Calculated properties

r2SCAN+rVV10 predicts that C<sub>26</sub>H<sub>20</sub>N<sub>2</sub>O<sub>2</sub>S<sub>4</sub> [No. 2] has an energy above hull (E<sub>hull</sub>) of 166 meV atom⁻¹, a cohesive energy per atom of 5.17 eV atom⁻¹ and a mass per unit volume of 1.58 g/cm^3.
r2SCAN+rVV10 predicts that NaHgBrF2 [P21/m] has an energy above hull (E<sub>hull</sub>) of 47 meV atom⁻¹, a cohesive energy per atom of 2.83 eV atom⁻¹, a mass per unit volume of 5.88 g/cm^3 and a formation energy per atom including spin-orbit coupling of -1.799 eV atom⁻¹.
r2SCAN+rVV10 predicts that LuTeCl [No. 59] has an energy above hull (E<sub>hull</sub>) of 40 meV atom⁻¹, a cohesive energy per atom of 4.79 eV atom⁻¹, a mass per unit volume of 6.01 g/cm^3 and a formation energy per atom including spin-orbit coupling of -1.978 eV atom⁻¹.
Measurements on BaSiF6 (R-3m) find a density of 4.29 g/cm³ (294 K). DFT-r2SCAN predicts that BaSiF<sub>6</sub> [No. 225] has an energy above hull (E<sub>hull</sub>) of 85 meV atom⁻¹, a cohesive energy per atom of 5.25 eV atom⁻¹ and a mass per unit volume of 2.95 g/cm^3.
r2SCAN+rVV10 predicts that C<sub>15</sub>H<sub>17</sub>N<sub>3</sub>O<sub>2</sub> [No. 2] has an energy above hull (E<sub>hull</sub>) of 189 meV atom⁻¹, a cohesive energy per atom of 4.88 eV atom⁻¹ and a mass per unit volume of 1.41 g/cm^3.
r2SCAN+U gives Ba<sub>2</sub>PuO<sub>2</sub>(AsO<sub>4</sub>)<sub>2</sub> [No. 12] an energy above hull (E<sub>hull</sub>) of 0.0 meV atom⁻¹ and a mass per unit volume of 5.50 g/cm^3.
r2SCAN+rVV10 predicts that Tl<sub>2</sub>TcBrCl<sub>6</sub> [No. 1] has an energy above hull (E<sub>hull</sub>) of 118 meV atom⁻¹, a cohesive energy per atom of 3.07 eV atom⁻¹, a mass per unit volume of 4.41 g/cm^3 and a formation energy per atom including spin-orbit coupling of -0.962 eV atom⁻¹.
DFT-r2SCAN gives GdTm(PO<sub>4</sub>)<sub>2</sub> [No. 119] (remark: 4f levels left out) an energy above hull (E<sub>hull</sub>) of 8 meV atom⁻¹, a mass per unit volume of 5.98 g/cm^3 and a total magnetization excluding the 4f moments of thulium of 7 μB per formula unit.